monoclinic Ga$_{2}$O$_{3}$, complex formed by Fe on the Ga site and C on the O site (Fe$_\text{Ga}$–C$_\text{O}$); r²SCAN (remark: the host may rearrange around C_O–Fe_Ga(+6); C_O–Fe_Ga(+6) may not be converged; C_O(+5) may not be converged); pair binding energy (C$_\text{O}^{•••••}$ + Fe$_\text{Ga}^{•}$ -> (C$_\text{O}$-Fe$_\text{Ga}$)$^{••••••}$, energy released on pairing): 1.35 eV
ordered Hf$_{0.5}$Zr$_{0.5}$O$_{2}$ (Pc), complex formed by Y on the Hf site and Ga on the Hf site (Y$_\text{Hf}$–Ga$_\text{Hf}$), compositionally ordered alloy; PBE0 (remark: the host may rearrange around Ga_Hf–Y_Hf(+1); the host may rearrange around Ga_Hf(+1)); pair binding energy (Ga$_\text{Hf}^{•}$ + Y$_\text{Hf}^{×}$ -> (Ga$_\text{Hf}$-Y$_\text{Hf}$)$^{•}$, energy released on pairing): 0.94 eV
InGaZnO4 (P2/m), N on O's site next to Sn on In's site, an ordered alloy; r²SCAN; pair binding energy (N$_\text{O}^{×}$ + Sn$_\text{In}^{•}$ -> (N$_\text{O}$-Sn$_\text{In}$)$^{•}$, energy released on pairing): -0.54 eV; pair binding energy (N$_\text{O}$′ + Sn$_\text{In}^{•}$ -> (N$_\text{O}$-Sn$_\text{In}$)$^{×}$, energy released on pairing): 0.52 eV
monoclinic ZrO$_{2}$, complex formed by Ga on the Zr site and C on the O site (Ga$_\text{Zr}$–C$_\text{O}$); HSE; pair binding energy (E$_{F}$ = E$_{v}$ + E$_{g}$/2, energy released on pairing): 3.04 eV; pair binding energy (neutral defects, energy released on pairing): 3.89 eV
baddeleyite-type HfO$_{2}$, complex formed by the Li interstitial and Y on the Hf site (Li$_\text{i}$–Y$_\text{Hf}$); HSE (remark: some electrons of Y_Hf–Li_i(-2) may be the host's own; some electrons of Li_i(-1) may be the host's own); pair binding energy (n-type limit, E$_{F}$ = E$_{c}$, energy released on pairing): -0.07 eV
α-Al$_{2}$O$_{3}$ (R$\bar{3}$c), complex formed by Y on the Al site and La on the Al site (Y$_\text{Al}$–La$_\text{Al}$); HSE (remark: some electrons of La_Al–Y_Al(-2) may be the host's own); pair binding energy (n-type limit, E$_{F}$ = E$_{c}$, energy released on pairing): 0.43 eV
diamond cubic Si (Fd-3m), As on Si's site next to interstitial N; HSE; pair binding energy (As$_\text{Si}^{•}$ + N$_\text{i}^{•}$ -> (As$_\text{Si}$-N$_\text{i}$)$^{••}$, energy released on pairing): -0.18 eV; pair binding energy (As$_\text{Si}^{•}$ + N$_\text{i}$′ -> (As$_\text{Si}$-N$_\text{i}$)$^{×}$, energy released on pairing): 0.85 eV